formula & symmetry & method & result \\
\hline
In3Al2P4Sb & R3m & GFN1-xTB (tight binding) & unit cell volume (hexagonal axes) 764.9 Å³; number of formula units Z 3 \\
Mg2Ga2S5 & P-3m1 & rev-vdW-DF2 & unit cell volume (9 atoms) 182.4 Å³ \\